Computed values

AcInSe₂ [P2₁/m, no. 11]; MN15-L; hole effective mass mh* harmonically averaged over directions: 1.105 m_e
BaCaHN [P6₃mc, no. 186]; DFT (r2SCAN); hole effective mass mh* harmonically averaged over directions: 1.940 m_e
RbCaH3 [Pm-3m], +2.4% biaxial strain in the (001) plane, other dimensions held; HSE03 (remark: doubtful); hole effective mass mh* harmonically averaged over directions: 4.441 m_e
PtSSi [Pca2₁, no. 29]; GLLB-SC; hole effective mass mh* harmonically averaged over directions: 0.409 m_e
BiNbO₆Pb₂ [C2/m, no. 12]; DFT (PBEsol); hole effective mass mh* harmonically averaged over directions: 0.485 m_e
AsCaLi [P6₃/mmc, no. 194]; WC; hole effective mass mh* harmonically averaged over directions: 0.200 m_e
BaO₆SnTiZr [P4mm, no. 99], -1.5% (001) biaxial strain; DFT (r2SCAN); hole effective mass mh* harmonically averaged over directions: 0.732 m_e; energy difference ΔE with respect to the unstrained lattice: 3.271 meV/atom; average of the two in-plane principal stresses (tension taken as positive): -2.530 GPa
Cl₄NaOSb [C2/m, no. 12]; HSE06+D3(BJ) (remark: doubtful); hole effective mass mh* harmonically averaged over directions: 1.699 m_e
BeCdGeS3O [P1]; r2SCAN+D3(BJ) (remark: doubtful); hole effective mass mh* harmonically averaged over directions: 1.577 m_e
Ga2Sc3InN6 [P1]; DFT (PBEsol) (remark: doubtful: it relaxed to a cell whose proportions differ from the given one's by over 8%); hole effective mass mh* harmonically averaged over directions: 3.249 m_e; energy relative to the composition-weighted average of GaIn₂N₃ and GaSc₂N₃ in their Imm2 forms: -1.609 meV/atom
gallium dibromide (GaBr₂) [C2/m, no. 12]; r2SCAN+rVV10; hole effective mass mh* harmonically averaged over directions: 0.997 m_e; 50th-percentile optical transition energy: 7.060 eV
In₂Mg₃Se₆ [R3, no. 146]; PBEsol+D3; hole effective mass mh* harmonically averaged over directions: 0.443 m_e
LaBi4ScO9 [Cm]; DFT (r2SCAN); hole effective mass mh* harmonically averaged over directions: 1.350 m_e
CGeO₄ [I4̄, no. 82]; DFT (r2SCAN) (remark: doubtful); hole effective mass mh* harmonically averaged over directions: 4.125 m_e
Xe [P63/mmc]; LDA (VWN); hole effective mass mh* harmonically averaged over directions: 2.094 m_e
LaNaTe₂ [R3̄m, no. 166]; OFR2; hole effective mass mh* harmonically averaged over directions: 0.881 m_e
As₂Ba₂Sr [P3̄m1, no. 164]; hybrid DFT (HSE06); hole effective mass mh* harmonically averaged over directions: 0.382 m_e; energy relative to the composition-weighted average of Sr₃As₂ and Ba₃As₂ in their P3̄m1 forms: 31.86 meV/atom
Ba₃OS₄Si [R3m, no. 160]; TASK (remark: doubtful); hole effective mass mh* harmonically averaged over directions: 1.458 m_e
BeHgMgS₃ [Imm2, no. 44]; mTASK; hole effective mass mh* harmonically averaged over directions: 0.682 m_e
C₄H₅BrClN₃ [P1̄, no. 2]; r2SCAN+rVV10 (remark: doubtful); hole effective mass mh* harmonically averaged over directions: 1.566 m_e
In₆SSe₅ [P3m1, no. 156]; DFT (LDA) (remark: doubtful: the gap is so narrow that the bands may be inverted); hole effective mass mh* harmonically averaged over directions: 0.082 m_e
As₃Be₂PSi₂ [C2, no. 5]; GAM; hole effective mass mh* harmonically averaged over directions: 0.261 m_e; Voigt–Reuss–Hill shear modulus: 63.37 GPa; isotropic Young's modulus in the Voigt–Reuss–Hill (VRH) scheme: 149.2 GPa; max. Γ phonon freq. (computed cell): 544.5 cm-1; energy relative to the composition-weighted average of BeSiP₂ and BeSiAs₂ in their I4̄2d forms: 6.796 meV/atom; VRH Poisson's ratio: 0.177
Hg₄S₃Se [Pmn2₁, no. 31]; TASK; hole effective mass mh* harmonically averaged over directions: 0.140 m_e
AlCLaN₂O₂ [P3m1, no. 156]; DFT (LDA); hole effective mass mh* harmonically averaged over directions: 1.612 m_e